DFT results

With PET-OMAD-S (machine-learned potential), we obtain for lanthanum tungsten nitride (LaWN₃) (P2₁/m) (remark: doubtful: it relaxed to a cell whose proportions differ from the given one's by over 8%) a conventional cell volume of 175.8 Å³, a number of atoms in the cell of 10 and a volume per atom of 17.58 Å³.